Calculated properties

With r2SCAN+rVV10, we obtain for BiSn3Se6 (space group P2_1/m) a calculated Eg^SOC of 0.00 eV.